At the MACE-MPA-0 (machine-learned potential) level, PdAuBi4 [P21/c] shows a unit cell volume (12 atoms) of 332.5 Å³ and a volume per atom of 27.71 Å³.